Computed values

the RPA on formation and cohesion (on r²SCAN's orbitals) gives Fe<sub>2</sub>IrGa [F-43m] a RPA cohesive energy of 4.90 eV atom⁻¹ and a ΔE<sub>f</sub>^RPA of -0.298 eV atom⁻¹.
the RPA on formation and cohesion (on r²SCAN's orbitals) predicts that ilmenite-type zinc metagermanate [R-3] has a RPA cohesive energy of 4.31 eV atom⁻¹ and a ΔE<sub>f</sub>^RPA of -1.84 eV atom⁻¹.